Computed values

Task: estimate the r2SCAN with HSE06 band edges result for a Ti_Ta center in BaTaF7 (barium tantalum fluoride) (Pa-3) (in the growth that favours it most) (remark: further charges may be stable).
Answer: formation energy with Fermi level in mid gap 0.17 eV

Q: What does r2SCAN+rVV10 with HSE06 band edges give for a La_Bi center in BiSbTe3 (P2/m) (in the growth that favours it most)?
A: The formation energy with Fermi level in mid gap is 0.73 eV.